First-principles data

| crystal | symmetry | theory | unscreened plasma energy of free electrons [eV] | least unscreened plasma energy over polarisations [eV] | lowest plasmon [eV] | plasmonic quality −ε1/ε2 at 633 nm | sunlight absorbed by an opaque piece [%] | daylight through a 10 nm film [%] |
|---|---|---|---|---|---|---|---|---|
| PdPt3Ga | Cmcm | r²SCAN | 4.02 | 3.37 | 21.79 | 0.39 | 33 | 19 |